crystal  space group  case  method  lattice thermal conductivity (a) [W/(m K)]  lattice thermal conductivity (b) [W/(m K)]  lattice thermal conductivity (c) [W/(m K)]
KAuSe₂  P4/mbm, #127  at 600 K  r²SCAN+rVV10  0.43  0.43  3.5